DFT results

Task: estimate the vdW-DF-C09 result for MgCdCl2 [R-3m].
Answer: volume of the conventional unit cell (hexagonal axes) 300.6 Å³ and number of formula units Z 3

Task: estimate the DFT (r2SCAN) result for CSi [Cm].
Answer: volume of the conventional unit cell 126.3 Å³ and number of atoms in the cell 12